First-principles data

[HSE06 + spin-orbit coupling] HfLa2N2S2 (space group I4/mmm), hole-type charge carriers: peak relaxation-time-normalized power factor at 300 K = 6.0 ×10¹⁰ W/(m K² s), peak relaxation-time-normalized power factor at 600 K = 13 ×10¹⁰ W/(m K² s), peak relaxation-time-normalized power factor at 900 K = 23 ×10¹⁰ W/(m K² s)
[r²SCAN + spin-orbit coupling] TaCuO3 (space group R-3), conduction electrons (remark: The undoped crystal's own electrons and holes change the coefficient by 10 μV/K or more up to 10¹⁸ per cm³ at 900 K, and the second set's often at heavier doping and lower temperature too. Those values hang on the gap, and on giving electrons and holes the same relaxation time. r2SCAN usually makes a gap too narrow. HSE06 gives these bands a gap of 2.93 eV): peak relaxation-time-normalized power factor at 300 K = 35 ×10¹⁰ W/(m K² s), peak relaxation-time-normalized power factor at 600 K = 42 ×10¹⁰ W/(m K² s), peak relaxation-time-normalized power factor at 900 K = 41 ×10¹⁰ W/(m K² s)